Calculated properties

## Co₄Ga₃Sn [P4/mmm]
r2SCAN meta-GGA results
unit cell volume: 98.74 Å³
number of formula units Z: 1

## InLuScZn [I4/mmm]
SG4 results
unit cell volume (Z = 4): 336.6 Å³

## YCu2Al4 [Pnma]
r2SCAN meta-GGA results
unit cell volume (28 atoms): 456.7 Å³
volume per atom: 16.31 Å³

## AgScTe₂ [R3m]
HSE06 hybrid DFT results
unit cell volume (hexagonal axes, 12 atoms): 351.9 Å³

## BaGa₂MgZn [I-4m2]
DFT (PBEsol) results
unit cell volume (10 atoms): 231.7 Å³
volume per atom: 23.17 Å³

## Au₂GeMgS₃Se [Cm]
SG4 results
unit cell volume (16 atoms): 348.1 Å³

## tetragonal O₂Zr
DFT (PBEsol) results
remark: doubtful
unit cell volume: 66.52 Å³
number of formula units Z: 2

## Pd₄Pt [R-3m]
EAM (force field) results
unit cell volume (hexagonal axes): 220.3 Å³
number of formula units Z: 3

## Mg₂Pb₃S₅ [I4/mmm]
HSE06 hybrid DFT results
unit cell volume: 470.8 Å³
number of formula units Z: 2

## Na2MnSiSe4 [P-4]
r2SCAN meta-GGA results
unit cell volume (8 atoms): 211.8 Å³

## Al2Ta6O11 [P-3m1]
r2SCAN meta-GGA results
unit cell volume: 221.5 Å³
number of atoms in the cell: 19

## CuLiSe [P-6m2]
HSE06 hybrid DFT results
unit cell volume (Z = 1): 54.57 Å³

## TaCoSi [R-3m]
r2SCAN-L results
unit cell volume (hexagonal axes, 18 atoms): 274.0 Å³

## Ba₃P₄Zn₂ [C2/m]
AM05 results
unit cell volume (Z = 2): 450.2 Å³

## AlLaO₆SrTi [P4bm]
r2SCAN meta-GGA results
unit cell volume: 228.2 Å³
number of formula units Z: 2

## LiNbO3-type MgO₃Si
rigid-ion Morse (force field) results
unit cell volume (hexagonal axes, 30 atoms): 266.9 Å³